Simulation summary

B3LYP gives LuGe<sub>2</sub>TaO<sub>8</sub> (I-4, #82) a calculated minimum vertical band gap of 5.487 eV.
PBEsol+DMFT gives TiFe<sub>4</sub>In (F-43m, #216) (+2.4% biaxial strain in the (111) plane) a largest long-lived d-shell local moment in the paramagnetic state of 1.228 μB, a maximum equal-time d-shell moment of 2.097 μB and a m*/m<sub>band</sub> of 2.725.
r2SCAN with HSE06 band edges predicts that a fluorine-on-oxygen substitution in InAlO<sub>3</sub> (P6<sub>3</sub>/mmc, #194) (site 4f at 1/3 2/3 0.09) has a (+/0) defect level above the top of the valence band of 4.01 eV and a (+/0) defect level below the bottom of the conduction band of 0.04 eV.
DFT-r2SCAN predicts that ZnMo2O7 (P1) has a ρ of 4.76 g/cc, an energy relative to competing phases of 55 meV per atom and an atomization energy per atom of 5.22 eV atom⁻¹.
r2SCAN+U predicts that Cs<sub>2</sub>Cu(CO<sub>3</sub>)<sub>2</sub> (Fdd2, #43) has an O 2p orbital occupancy per atom of 4.9 and a band center ε_2p − E<sub>VBM</sub> of occupied O states of -3.24 eV.
DFT-r2SCAN predicts that HfNb2Fe9 (R-3m) has an electric field gradient (EFG) V<sub>zz</sub> at hafnium nuclei of 17.2 ×10²¹ V/m², a Hf-site field-gradient asymmetry parameter of 0.00, a magnitude of C<sub>Q</sub>(Hf) of 1398 MHz, a highest pure quadrupole resonance frequency of hafnium of 300 MHz, an electric field gradient (EFG) V<sub>zz</sub> at niobium nuclei of 2.12 ×10²¹ V/m² and a Nb-site field-gradient asymmetry parameter of 0.00.
DFT-r2SCAN gives Sn<sub>5</sub>GeSi<sub>3</sub>C (Cm, #8) (-4.5% biaxial strain in the (001) plane) (remark: without LO-TO splitting) a maximum zone-center phonon frequency (no LO-TO splitting) of 571 1/cm.
r2SCAN+U shifted to the HSE06 gap gives Fe<sub>2</sub>V<sub>3</sub>O<sub>8</sub> (Cmc2<sub>1</sub>, #36) a calculated offset of the absorption onset above the band gap of 0.00 eV, a photon energy at which the direct absorption coefficient reaches 10 μm⁻¹ of 1.79 eV, a direct contribution to the absorption coefficient at 589 nm of 12 per μm and an ideal solar conversion efficiency of a 0.5 micron thick PV cell without phonon-assisted absorption of 28.5 %.
DFT-r2SCAN predicts that GdThPd2 (Amm2) has a worst-axis ρ<sub>0λ</sub> of 16.1 ×10⁻¹⁶ Ω m² and a spin polarization of the current of -13 %.
r2SCAN+rVV10 gives the 1T-Nb<sub>2</sub>CS<sub>2</sub> bilayer (remark: this method failed a lab check: work of separation) an interlayer separation energy of 0.394 J/m2.
r2SCAN+rVV10 gives an As(01-12) contact to single-layer antimonene a rigid work of separation of 0.342 J/m2, a monolayer–substrate separation of 3.31 Å, a contact work function of 4.55 eV and a VL shift on addition of the two-dimensional layer of -0.307 eV.
r2SCAN+rVV10 gives La2SbSe (R-3m) a N(E<sub>F</sub>) including spin-orbit coupling of 0.43 per eV per atom.
DFT-r2SCAN predicts that SrPd2In2 (P4/nmm) has a real permittivity ε′ at 633 nm of -12 and an imaginary dielectric function ε<sub>2</sub>(633 nm) of 9.6.
DFT-r2SCAN gives Y<sub>3</sub>Nb<sub>3</sub>Ru<sub>10</sub>B<sub>4</sub> (Amm2, #38) a N(E<sub>F</sub>) of 0.52 per eV per atom.
DFT-r2SCAN gives Pr<sub>3</sub>ReO<sub>7</sub> (Cmcm, #63) a formation energy of -3.04 eV atom⁻¹.
HSE06+SOC predicts that ZrSnTe (P4/nmm, #129) has a thermoelectric power of the undoped crystal parallel to the a axis at 600 K of 18 μV K⁻¹, a thermoelectric power of the undoped crystal parallel to the a axis at 900 K of 24 μV K⁻¹ and a Seebeck tensor component S<sub>cc</sub> at 900 K without doping of -19 μV K⁻¹.
DFT-r2SCAN gives Na<sub>4</sub>WO<sub>5</sub> (P2<sub>1</sub>/c, #14) (temperature: 300) a κ<sub>ph</sub> ∥ c (300 K, BTE, r2SCAN) of 2.65 W m⁻¹ K⁻¹.
r2SCAN+rVV10 predicts that C<sub>10</sub>H<sub>6</sub>N<sub>4</sub>O<sub>5</sub>Zn (P-1, #2) has a calculated E<sub>g</sub>^dir of 1.89 eV.
r2SCAN+U predicts that Ca<sub>2</sub>MnZrO<sub>6</sub> (P2<sub>1</sub>/c, #14) has an average second-order on-site IFC of Ca atoms of 118 N/m, an average second-order on-site IFC of Mn atoms of 442 N/m, an average second-order on-site IFC of Zr atoms of 371 N/m and an average second-order on-site IFC of O atoms of 194 N/m.
r2SCAN+rVV10 predicts that amorphous Ga39Zn39In22 oxide (remark: a learned potential made the glass) has a harmonic specific heat at 100 K of 0.207 J g⁻¹ K⁻¹, a harmonic specific heat at 150 K of 0.296 J g⁻¹ K⁻¹, a harmonic specific heat at 200 K of 0.364 J g⁻¹ K⁻¹, a harmonic specific heat at 250 K of 0.415 J g⁻¹ K⁻¹, a harmonic specific heat at 300 K of 0.452 J g⁻¹ K⁻¹ and a harmonic specific heat at 400 K of 0.499 J g⁻¹ K⁻¹.
DFT-r2SCAN predicts that Sc<sub>3</sub>GaN (Pm-3m, #221) has a magnetic moment per atom of 0.00 μB per atom.
r2SCAN+rVV10 predicts that C<sub>10</sub>H<sub>24</sub>Cl<sub>2</sub>GeP<sub>2</sub> (C2/c, #15) has a mean Bader basin volume V<sub>Bader</sub> of Ge of 25.4 Å3, a mean Bader basin volume V<sub>Bader</sub> of C of 10.3 Å3, a mean Bader basin volume V<sub>Bader</sub> of P of 11.1 Å3, a mean Bader basin volume V<sub>Bader</sub> of H of 6.2 Å3 and a mean Bader basin volume V<sub>Bader</sub> of Cl of 32.0 Å3.
DFT-PBEsol predicts that Mg<sub>3</sub>Zn<sub>2</sub>O<sub>5</sub> (C2/m, #12) has a lowest Γ-point phonon frequency excluding acoustic modes (imaginary reported as negative) of 134.3 1/cm, a one-third of the trace of the high-frequency dielectric tensor of 3.990 and a n<sub>avg</sub> (long-wavelength limit, mean over directions) of 1.997.
DFT-HSE06 gives Li2MgY3S6 (C2/m) a density of states within about 0.4 eV of the Fermi energy of 0.207 states/eV per atom.